DFT-r2SCAN run on SrYAuS3 (Cmcm) finished: average partial charge on strontium by Bader partitioning = 1.57 e, average partial charge on yttrium by Bader partitioning = 2.02 e, average partial charge on gold by Bader partitioning = -0.13 e, average partial charge on sulfur by Bader partitioning = -1.15 e
DFT-HSE06 run on Ca3CoN3 (P6_3/m) finished: calculated energy band gap = 2.0 eV
DFT-r2SCAN run on MnGa2S4 (P-42m) finished: energy above the convex hull = 10 meV/atom, atomization energy per atom = 3.87 eV/atom, ρ = 3.54 g cm⁻³ [experiment: MnGa2S4 (α, C2/c): density = 3.6 g/cm³ (X-ray density)]
DFT-PBEsol run on LiKSO4 (I-4) finished: frequency of the lowest Γ-point optical mode (negative values denote imaginary frequencies) = 14.07 cm⁻¹, ε∞ (isotropic average) = 2.116, long-wavelength refractive index n∞ averaged over polarisation directions = 1.455, birefringence (ne − no) = -0.004 [experiment: LiKSO4 (II, P63): refractive index = 1.4738 (at 546.1 nm, in the basal plane), size of the birefringence = 0.0006 (at 546.1 nm)]